Within r²SCAN+rVV10, TiN(100) (Fm-3m) deposited on Ag2SiS3(001) (P21/c) (remark: this method failed a lab check: work of separation) is found to have a work per unit area to separate the interface into two free surfaces of 0.610 J/m².
CuS2(100) (Pa-3) deposited on NaCl(100) (Fm-3m) was studied in r²SCAN+rVV10 (remark: this method failed a lab check: work of separation), where its work per unit area to separate the interface into two free surfaces equals 0.355 J/m².
F-43m GaAs(100) on Pnma Sr2Si(001) was studied in r²SCAN+rVV10, where its work per unit area to separate the interface into two free surfaces equals 1.37 J/m², its shortest film–substrate distance equals 2.37 Å and its interface dipole equals 2.00 eV.
Within r²SCAN+rVV10, CdCN2(11-20) (R-3m) deposited on Cu2CdSiS4(010) (Pmn21) is found to have a work per unit area to separate the interface into two free surfaces of 0.535 J/m², a shortest film–substrate distance of 2.04 Å and an interface dipole of -0.754 eV.
Within r²SCAN+rVV10, Mg(0001) (P63/mmc) deposited on V3Sn(100) (Pm-3n) is found to have a work per unit area to separate the interface into two free surfaces of 1.80 J/m², a shortest film–substrate distance of 2.77 Å and a work function of the film minus that of the substrate of -0.62 eV.
Cu(111) in contact with rhombohedral perovskite-structured LaAlO3(11−20) was studied in r²SCAN+rVV10 (remark: this method failed a lab check: a work of adhesion's change between two substrates), where its reversible work per unit area to separate the interface into two free surfaces equals 1.10 J/m², its work of adhesion (limited to the metal's work of cohesion) equals 1.10 J/m² and its equilibrium contact angle equals 114 °.
Within r²SCAN+rVV10, TaC(100) (Fm-3m) deposited on GeTe(100) (Fm-3m) (remark: this method failed a lab check: work of separation) is found to have a work per unit area to separate the interface into two free surfaces of 0.81 J/m².
Within r²SCAN+rVV10, double-layer PtTe2 (remark: this method failed a lab check: work of separation) is found to have an energy per unit area required to separate the layers of 0.385 J/m².
ScPt3(110) (Pm-3m) deposited on BaTi2O5(10-1) (C2) was studied in r²SCAN+rVV10 (remark: this method failed a lab check: work of separation), where its work per unit area to separate the interface into two free surfaces equals 1.66 J/m².
Ra(100) (Im-3m) deposited on Ta2Te3(20-1) (C2/m) was studied in r²SCAN+rVV10, where its work per unit area to separate the interface into two free surfaces equals 1.03 J/m², its shortest film–substrate distance equals 3.33 Å and its work function of the film minus that of the substrate equals -2.51 eV.
Within r²SCAN+rVV10, Pnma BaSi2O5(100) on P63/mmc Na3Sb(0001) is found to have a work per unit area to separate the interface into two free surfaces of 0.678 J/m², a shortest film–substrate distance of 2.23 Å and an interface dipole of -1.14 eV.
Within r²SCAN+rVV10, TaB2(0001) (P6/mmm) deposited on ScAlN2(010) (Pmc21) [wurtzite (10-10)] (remark: this method failed a lab check: work of separation) is found to have a work per unit area to separate the interface into two free surfaces of 2.39 J/m².
P4132 Ta3Al2C(100) on P42/mcm AgTaF6(001) was studied in r²SCAN+rVV10 (remark: this method failed a lab check: work of separation), where its work per unit area to separate the interface into two free surfaces equals 1.56 J/m².
TaNi3(100) (Pmmn) deposited on Au(111) (Fm-3m) was studied in r²SCAN+rVV10, where its work per unit area to separate the interface into two free surfaces equals 3.37 J/m², its shortest film–substrate distance equals 2.51 Å and its work function of the film minus that of the substrate equals -0.238 eV.
Within r²SCAN+rVV10, Nb(111) (Im-3m) deposited on Ru(0001) (P63/mmc) is found to have a work per unit area to separate the interface into two free surfaces of 4.60 J/m², a shortest film–substrate distance of 2.50 Å and a work function of the film minus that of the substrate of -1.24 eV.
Within r²SCAN+rVV10, Hf(10-11) (P63/mmc) deposited on Nb5Te4(110) (I4/m) is found to have a work per unit area to separate the interface into two free surfaces of 2.33 J/m², a shortest film–substrate distance of 2.88 Å and a work function of the film minus that of the substrate of 0.25 eV.
TaC(100) (Fm-3m) deposited on BeO(11-20) (P63mc) was studied in r²SCAN+rVV10 (remark: this method failed a lab check: work of separation), where its work per unit area to separate the interface into two free surfaces equals 2.41 J/m².
Within r²SCAN+rVV10, P4/nmm BaHCl(101) on Pm-3m KTaO3(110) is found to have a work per unit area to separate the interface into two free surfaces of 1.18 J/m², a shortest film–substrate distance of 1.87 Å and an interface dipole of -0.16 eV.
Within r²SCAN+rVV10, NaBr(100) (Fm-3m) deposited on CaAgP(10-10) (P-62m) is found to have a work per unit area to separate the interface into two free surfaces of 0.557 J/m², a shortest film–substrate distance of 2.84 Å and an interface dipole of -0.00817 eV.
Within r²SCAN+rVV10, Ho2O2Se(01-11) (P-3m1) deposited on SnO(001) (P4/nmm) is found to have a work per unit area to separate the interface into two free surfaces of 0.48 J/m², a shortest film–substrate distance of 3.26 Å and an interface dipole of 0.33 eV.
Within r²SCAN+rVV10, NaHF2(01-12) (R-3m) deposited on RuSi(100) (P213) is found to have a work per unit area to separate the interface into two free surfaces of 0.51 J/m², a shortest film–substrate distance of 2.27 Å and an interface dipole of -0.99 eV.
NiGe(101) (Pnma) deposited on HfO2(110) (Fm-3m) was studied in r²SCAN+rVV10 (remark: this method failed a lab check: work of separation), where its work per unit area to separate the interface into two free surfaces equals 1.33 J/m².
ZnGeP2(110) (I-42d) deposited on YScO3(100) (Pnma) was studied in r²SCAN+rVV10, where its work per unit area to separate the interface into two free surfaces equals 1.32 J/m², its shortest film–substrate distance equals 1.86 Å and its interface dipole equals 1.47 eV.
R-3m Th3N4(0001) on Pmc21 ScAlN2(010) [wurtzite (10-10)] was studied in r²SCAN+rVV10, where its work per unit area to separate the interface into two free surfaces equals 1.71 J/m², its shortest film–substrate distance equals 2.15 Å and its interface dipole equals 0.89 eV.
Within r²SCAN+rVV10, P4/mmm CoPt(100) on Pm-3n V3Ge(110) is found to have a work per unit area to separate the interface into two free surfaces of 6.28 J/m², a shortest film–substrate distance of 2.41 Å and a work function of the film minus that of the substrate of 0.910 eV.
Within r²SCAN+rVV10, Co2Si(001) (Pnma) deposited on AlN(11-20) (P63mc) (remark: this method failed a lab check: work of separation) is found to have a work per unit area to separate the interface into two free surfaces of 2.18 J/m².
Within r²SCAN+rVV10, Fm-3m Rh(111) on Fm-3m Pd(111) is found to have a work per unit area to separate the interface into two free surfaces of 4.47 J/m², a shortest film–substrate distance of 2.71 Å and a work function of the film minus that of the substrate of -0.15 eV.
LiZn(111) (Fd-3m) deposited on Ti3Al(0001) (P63/mmc) was studied in r²SCAN+rVV10, where its work per unit area to separate the interface into two free surfaces equals 2.17 J/m², its shortest film–substrate distance equals 2.55 Å and its work function of the film minus that of the substrate equals -1.39 eV.
Within r²SCAN+rVV10, Pm(0001) (P63/mmc) deposited on HfSi(110) (Pnma) is found to have a work per unit area to separate the interface into two free surfaces of 2.59 J/m², a shortest film–substrate distance of 2.84 Å and a work function of the film minus that of the substrate of -0.40 eV.
Within r²SCAN+rVV10, Cu2ZnSiTe4(001) (I-42m) deposited on LaAsTe(101) (Pnma) is found to have a work per unit area to separate the interface into two free surfaces of 0.50 J/m², a shortest film–substrate distance of 2.57 Å and an interface dipole of 0.51 eV.
Within r²SCAN+rVV10, double-layer GaGeS (remark: this method failed a lab check: work of separation) is found to have an energy per unit area required to separate the layers of 0.256 J/m².
MgBe2N2(0001) (P-3m1) deposited on YPO4(110) (I41/amd) was studied in r²SCAN+rVV10, where its work per unit area to separate the interface into two free surfaces equals 0.95 J/m², its shortest film–substrate distance equals 1.69 Å and its interface dipole equals -0.25 eV.